Calculated properties

crystal & symmetry & theory & result \\
\hline
Re1 S2 Se2 Ta1 & P3m1, #156 & PBE+D3(BJ) & unit cell volume (Z = 1) 114.5 Å³ \\
Mo2C & P-31m & GGA-PBE & unit cell volume 113.0 Å³; number of formula units Z 3 \\
InAl2NAs2 & Cm & GGA-PBEsol & unit cell volume 230.4 Å³; number of atoms in the cell 12 \\
Pb3 Se4 Zn1 & I$\bar{4}$2m, #121 & SevenNet-0 (machine-learned potential) & unit cell volume 564.2 Å³; number of formula units Z 2 \\
Ag3Ge & I4/mmm & r²SCAN & unit cell volume (8 atoms) 139.4 Å³; volume per atom 17.43 Å³ \\
K3BP2 & Immm & GGA-PBE & unit cell volume (Z = 2) 364.6 Å³ \\
Br2 Ca4 N1 Sb1 & I$\bar{4}$m2, #119 & GGA-PBEsol & unit cell volume (Z = 2) 414.7 Å³; volume per atom 25.92 Å³ \\
TiRu3O8 & Immm & GGA-PBEsol & unit cell volume (24 atoms) 250.4 Å³ \\
Bi4 Nd5 Te1 & I4/m, #87 & r²SCAN+rVV10 & unit cell volume (20 atoms) 671.8 Å³ \\
strontium titanate (SrTiO$_3$) & Amm2, #38 & PET-OMAD-S (machine-learned potential) & unit cell volume 118.0 Å³; number of atoms in the cell 10 \\
Ti4IrRh & P4/mmm & r²SCAN & unit cell volume 91.34 Å³; number of atoms in the cell 6; volume per atom 15.22 Å³ \\
Co1 Cs1 O2 & Pna2$_1$, #33 & r²SCAN+U & unit cell volume (Z = 4) 289.4 Å³; volume per atom 18.09 Å³ \\
B1 Hf3 In1 & Pm$\bar{3}$m, #221 & HSE & unit cell volume (5 atoms) 96.90 Å³ \\
Al1 In3 P4 & R$\bar{3}$m, #166 & PET-OMat-S (machine-learned potential) & unit cell volume (hexagonal axes) 476.5 Å³; number of atoms in the cell 24 \\
As4 In5 P1 & Cm, #8 & TPSS & unit cell volume 573.2 Å³; number of atoms in the cell 20; volume per atom 28.66 Å³ \\
Mg5 S2 Se3 & Cmc2$_1$, #36 & r²SCAN & unit cell volume (40 atoms) 991.6 Å³ \\
Pb7 Se8 Sn1 & Fm$\bar{3}$m, #225 & HSE & unit cell volume 1862 Å³; number of formula units Z 4 \\
Cu1 Si2 & P4/mmm, #123 & HSE & unit cell volume 42.22 Å³; number of atoms in the cell 3 \\
La6 P4 Sb1 & Cmcm, #63 & r²SCAN+rVV10 & unit cell volume 1314 Å³; number of formula units Z 4 \\
YO & R-3m & r²SCAN & unit cell volume (hexagonal axes) 216.8 Å³; number of atoms in the cell 12 \\
Ge1 Sc4 Te3 & Pm$\bar{3}$m, #221 & r²SCAN & unit cell volume 194.5 Å³; number of atoms in the cell 8 \\
Be1 Ge1 Na2 Se4 & I$\bar{4}$, #82 & r²SCAN & unit cell volume (16 atoms) 386.9 Å³ \\
Cd1 Cu1 S2 & P$\bar{4}$m2, #115 & LDA & unit cell volume (Z = 1) 79.34 Å³; volume per atom 19.84 Å³ \\
B5 Mo6 & Amm2, #38 & GGA-PBEsol & unit cell volume 238.3 Å³; number of atoms in the cell 22 \\
Ba1 Pd1 Sr3 & Pm$\bar{3}$m, #221 & TPSS & unit cell volume 231.5 Å³; number of atoms in the cell 5 \\
GaAlSbAs & Cm & GGA-PBEsol & unit cell volume 205.7 Å³; number of formula units Z 2 \\
TaTiN2 & Pmc21 & GGA-PBEsol & unit cell volume 98.30 Å³; number of formula units Z 2 \\
In1 Pd6 W1 & P4/mmm, #123 & r²SCAN & unit cell volume 123.8 Å³; number of formula units Z 1; volume per atom 15.47 Å³ \\
Ag6 Au1 Cd2 Zn3 & C2/m, #12 & r²SCAN & unit cell volume 408.1 Å³; number of formula units Z 2 \\
H2 Ni2 O1 & P$\bar{3}$m1, #164 & r²SCAN+rVV10 & unit cell volume 75.90 Å³; number of formula units Z 2 \\
O6 Pb1 Sr2 Zr1 & P4/mmm, #123 & MACE-MPA-0 (machine-learned potential) & unit cell volume (Z = 1) 152.3 Å³; volume per atom 15.23 Å³ \\
La2 P1 Se1 & R$\bar{3}$m, #166 & r²SCAN & unit cell volume (hexagonal axes) 338.4 Å³; number of atoms in the cell 12; volume per atom 28.20 Å³ \\